Computed values

Formula & Space group & System & Method & Remark & Result \\
\hline
Ni2CuIn2 & - & (11-20) film, about 8 Å thick (on the ordered crystal's own axes), with Ag for the outermost In & r²SCAN & doubtful & N(E) within ~0.2 eV of E$_{F}$ 0.470 states/eV per atom \\
Ba1 Br6 Th1 & Pmma, #51 & H at an interstitial site & HSE & - & (1+/1-) CTL above the VBM 2.29 eV; (1+/1-) CTL below the CBM 1.71 eV \\
gallium vanadate (GaVO$_{4}$) & P2/c, #13 & - & r²SCAN & - & lowest zone-center optical phonon frequency (negative if imaginary) 106.9 cm⁻¹ \\
ordered HfS$_{1.5}$Se$_{0.5}$ & Pm, #6 & atomically thin sheet, 1 layer & PET-OMat-S+D3(BJ) (machine-learned potential) & - & cleavage energy E$_{cl}$ 0.40 J/m2 \\
La2ZrAg & P4/mmm & - & r²SCAN & - & imaginary part of the dielectric constant due to interband transitions at 0.5 eV 76; imaginary part of the dielectric constant due to interband transitions at 0.75 eV 57; imaginary part of the dielectric constant due to interband transitions at 1 eV 45; imaginary part of the dielectric constant due to interband transitions at 1.25 eV 41; imaginary part of the dielectric constant due to interband transitions at 1.5 eV 38; imaginary part of the dielectric constant due to interband transitions at 2 eV 18 \\
Ag1 Ga1 S5 Zn3 & P1, #1 & substitutional N impurity at the S site, site 1a at 0.14 0.52 0.61 & r2SCAN with HSE06 band edges & further charges may be stable & spectral width of the emission at T = 300 K (e⁻ capture, initial q = 0) 0.27 eV \\
BaPd2Al & P63/mmc & - & r²SCAN & - & calculated band-gap energy 0.00 eV \\
B1 Ir6 Zr2 & P4/mmm, #123 & substitutional Sc impurity at the Zr site, 1 in 8 & r2SCAN-L & doubtful: it includes the strain energy of another functional's geometry & ΔE$_{sub}$ 0.08 eV \\
Hf2SnS4Se2 & P-3m1 & - & r2SCAN+D3(BJ) & - & lowest zone-center optical phonon frequency (negative if imaginary) 17.34 cm⁻¹ \\
Ba1 Sn1 Sr1 & Pnma, #62 & at 600 K & r²SCAN & - & frequency below which phonons contribute 50% of κ$_{L}$ 31 cm⁻¹; frequency below which phonons contribute 90% of κ$_{L}$ 79 cm⁻¹ \\
Pt2 Se3 Tl1 & P$\bar{3}$m1, #164 & valence-band holes & r2SCAN+SOC & The undoped crystal's own electrons and holes change the coefficient by 10 μV/K or more up to 10¹⁸ per cm³ at 600 K and up to 10¹⁹ at 900 K, and the second set's often at heavier doping and lower temperature too. Those values hang on the gap, and on giving electrons and holes the same relaxation time. r2SCAN usually makes a gap too narrow. HSE06 gives these bands a gap of 0.92 eV & Seebeck coefficient at 900 K and a carrier concentration of 1e+18 cm⁻³ 86 μV K⁻¹; Seebeck coefficient at 900 K and a carrier concentration of 1e+19 cm⁻³ 368 μV K⁻¹; Seebeck coefficient at 900 K and a carrier concentration of 1e+20 cm⁻³ 287 μV K⁻¹; Seebeck coefficient at 900 K and a carrier concentration of 1e+21 cm⁻³ 111 μV K⁻¹ \\
Cd2 Mg1 S3(310) surface & Cmc2$_{1}$, #36 & Cd2 Mg1 S3 termination above Cd2 Mg1 S3 & r²SCAN & - & outward relaxation of surface S atoms relative to the slab center 0.14 angstrom; outward relaxation of surface Cd atoms relative to the slab center -0.55 angstrom; outward relaxation of surface Mg atoms relative to the slab center -0.49 angstrom \\